{"compound": "V6Mo", "space_group": "R-3", "method": "r²SCAN", "unit cell volume (hexagonal axes, Z = 3) [Å³]": 285.1}
{"compound": "MnP-type NiSi", "space_group": "No. 62", "method": "RPBE", "unit cell volume (8 atoms) [Å³]": 99.72, "volume per atom [Å³]": 12.47}
{"compound": "Cd4Mn5SbTe8", "space_group": "I-4m2", "method": "r2SCAN+rVV10", "unit cell volume (Z = 2) [Å³]": 1167}
{"compound": "AlB₃As₄", "space_group": "No. 187", "method": "GFN1-xTB (tight binding)", "remark": "doubtful: it relaxed to a cell whose proportions differ from the given one's by over 8%", "unit cell volume [Å³]": 146.7, "number of formula units Z": 1}
{"compound": "Ni3CuAl2", "space_group": "P-6m2", "method": "r²SCAN", "unit cell volume (Z = 1) [Å³]": 69.32, "volume per atom [Å³]": 11.55}
{"compound": "Cd₂Zn₃S₅", "space_group": "No. 8", "method": "SevenNet-l3i5 (machine-learned potential)", "unit cell volume [Å³]": 450.4, "number of formula units Z": 2, "volume per atom [Å³]": 22.52}
{"compound": "TiNb₂", "space_group": "No. 63", "method": "r²SCAN", "unit cell volume [Å³]": 211.8, "number of atoms in the cell": 12, "volume per atom [Å³]": 17.65}
{"compound": "Bi₂Te₂S", "space_group": "No. 160", "method": "RPBE+D3", "unit cell volume (hexagonal axes) [Å³]": 480.0, "number of formula units Z": 3}